Calculated properties

HSE06 gives La<sub>2</sub>MgO<sub>4</sub> (space group Cmce, No. 64) a calculated minimum vertical gap between the valence and conduction bands of 4.67 eV.